First-principles data

LiAgV$_2$Cl$_6$ [R3]; r2SCAN+U; largest atomic magnetic moment 2.49 Bohr magnetons; magnetic polarization J 0.00 T; E(lowest non-FM order) − E(FM) -5.2 meV per magnetic atom